r²SCAN predicts that RbMgAuTe2 (space group Cmme) has a unit cell volume of 692.1 Å³ and a number of formula units Z of 4.

MACE-MPA-0 (machine-learned potential) predicts that BaCaO₂ (space group No. 187) has a unit cell volume of 71.29 Å³ and a number of formula units Z of 1.